Calculated properties

1. ZnHg2S3 (space group Cc): PET-OMat-S (machine-learned potential) modulus of rigidity (Hill average) 20.97 GPa, Hill Young's modulus E_H 55.80 GPa, VRH Poisson's ratio 0.330, speed of sound (longitudinal, polycrystalline) 3.605 km s⁻¹, polycrystalline transverse sound velocity 1.815 km s⁻¹, Debye temperature derived from elastic moduli 208.7 K
2. Sc2MgMn (space group P4/mmm): r²SCAN C_abs/V of a small sphere in water (400–700 nm) 24 μm²/μm³, C_abs/V of a small sphere in water (700–1350 nm) 7.9 μm²/μm³
3. YMg8Ag4 (space group I4/mmm, no. 139): r²SCAN V_zz at the Y nucleus -0.67 ×10²¹ V/m², (V_xx − V_yy)/V_zz at the Y site 0.00, V_zz at the Ag nucleus 5.08 ×10²¹ V/m², (V_xx − V_yy)/V_zz at the Ag site 0.76
4. CdAu2SnSe4 (space group C2/c, no. 15): HSE calculated band-gap energy 0.52 eV
5. VF5 (space group Pnma, no. 62), (101) facet, outermost layer 3 F, subsurface V (out of VF), 2 F, 2 F, F (out of VF), VF2 and F, from the bulk band edges: HSE valence band maximum below the vacuum level 11.65 eV
6. Li4CuAgSb2 (space group P-4m2, no. 115): r2SCAN+rVV10 cell volume per atom 16.6 Å3/atom
7. Sr3(AsO4)2 (space group P21/c, no. 14): r2SCAN shifted to the HSE06 gap static index of refraction (electronic only) 1.63, optical permittivity ε_opt 2.66, index of refraction at 589 nm 1.65, optical birefringence (λ → ∞) 0.029, birefringence at a wavelength of 589 nm 0.030, constringence 55
8. KInP2S7 (space group C2, no. 5): r2SCAN+rVV10 b-axis hole effective mass 0.93 mₑ, hole effective mass at 14° from the normal to the bc plane 1.9 mₑ, hole band mass in a direction inclined at 14° to [001] 6.7 mₑ